When Zr2CSe MAX phase in P63/mmc is calculated with r²SCAN, the unit cell volume is 132.1 Å³ and the number of formula units Z is 2.

We ran r²SCAN on LaP6N12H4 in Aem2 and found that its cell volume V (Z = 4) is 989.0 Å³.

We ran PET-OMat-S (machine-learned potential) on Co3Al3Si in R-3m and found that its unit cell volume (hexagonal axes, Z = 3) is 266.1 Å³.

When ZnSnPSb in Cc is calculated with r²SCAN, the volume of the conventional unit cell is 426.9 Å³, the number of atoms in the cell is 16 and the volume per atom is 26.68 Å³.

We ran r²SCAN on KCa4AsO3 in P-6m2 and found that its unit cell volume (9 atoms) is 215.8 Å³.

We ran r2SCAN+rVV10 on Cu2HgCl4 in I-42m and found that its unit cell volume is 320.6 Å³ and its number of atoms in the cell is 14.

When CdSc2S4 in Fd-3m is calculated with optB88-vdW, the unit-cell volume is 1261 Å³ and the number of atoms in the cell is 56.

When Sr2CaTi2O7 in I4mm is calculated with PET-MAD-S 1.6 (machine-learned potential), the unit cell volume (24 atoms) is 302.2 Å³.

We ran r2SCAN+rVV10 on CaInSe2 in P4/nmm and found that its cell volume V (Z = 2) is 203.9 Å³ and its volume per atom is 25.49 Å³.

We ran PBE+D3(BJ) on SrO2 in I4/mmm and found that its unit cell volume is 84.16 Å³ and its number of formula units Z is 2.

We ran PBEsol on Ni2In-type Rb2S and found that its unit-cell volume (6 atoms) is 190.3 Å³ and its volume per atom is 31.72 Å³.

When BaPt4Mg in F-43m is calculated with HSE12s+SOC, the unit cell volume is 459.3 Å³ and the number of atoms in the cell is 24.

When C16H12BrN3S in P-1 is calculated with r2SCAN+rVV10, the unit cell volume (66 atoms) is 693.0 Å³.

We ran PBEsol on NbWTi4Si2C8 in Pm and found that its unit cell volume is 196.5 Å³ and its number of formula units Z is 1.

We ran r2SCAN+D3(BJ) on Sb3GaSe2S2Te2 in Cm and found that its unit cell volume is 545.1 Å³ and its number of formula units Z is 2.

We ran PET-OMAD-S (machine-learned potential) on Ta3MoSe6 in R3 and found that its volume of the unit cell (hexagonal axes, 30 atoms) is 584.8 Å³.

We ran PBE on ZrPtAs2Cl2 in P2/m and found that its unit-cell volume (6 atoms) is 137.0 Å³ and its volume per atom is 22.84 Å³.

We ran SevenNet-l3i5 (machine-learned potential) on Li2BeSi in Imm2 and found that its unit-cell volume (8 atoms) is 95.03 Å³.

When Sn2Ge6S4Te3Se in Cm is calculated with PET-OMat-S (machine-learned potential), the cell volume V is 812.6 Å³ and the number of atoms in the cell is 32.

When In in P63/mmc is calculated with PBEsol, the volume of the unit cell is 102.3 Å³ and the number of atoms in the cell is 4.

We ran r²SCAN on EuBe13 in Fm-3c and found that its cell volume is 1090 Å³ and its number of formula units Z is 8.

When Fe2CoPd in P4/mmm is calculated with PET-OMat-S (machine-learned potential), the cell volume is 50.71 Å³ and the number of atoms in the cell is 4.

We ran PET-OMAD-S (machine-learned potential) on AlIn3Ga4N6Sb2 in Pm and found that its unit-cell volume is 258.4 Å³ and its number of atoms in the cell is 16.

We ran PET-MAD-S 1.6 (machine-learned potential) on Ba2PbGeF12 in C2/m and found that its cell volume is 475.7 Å³ and its number of atoms in the cell is 32.

When In2Ga2AsSb3 in Amm2 is calculated with PBE+D3(BJ), the volume of the conventional unit cell is 489.0 Å³, the number of formula units Z is 2 and the volume per atom is 30.56 Å³.

When NaAgAl2Se4 in I-4 is calculated with MACE-MPA-0+D3(BJ) (machine-learned potential), the unit-cell volume (16 atoms) is 397.8 Å³.

When beta-Au2Al is calculated with r²SCAN, the unit cell volume is 492.6 Å³, the number of formula units Z is 10 and the volume per atom is 16.42 Å³.

We ran MS1 on Pd6Te3Se in R3 and found that its cell volume V (hexagonal axes, 30 atoms) is 609.4 Å³.

When Sn7Si in P-43m is calculated with MACE-MPA-0 (machine-learned potential), the unit-cell volume is 267.0 Å³ and the number of formula units Z is 1.

We ran r²SCAN on Mn2Al3 in P-1 and found that its conventional cell volume is 141.4 Å³ and its number of formula units Z is 2.

We ran PBEsol on MgCdZnS3 in P3m1 and found that its unit cell volume (6 atoms) is 132.7 Å³ and its volume per atom is 22.12 Å³.

When BaSiBi in P1 is calculated with r²SCAN, the unit cell volume is 906.0 Å³ and the number of formula units Z is 8.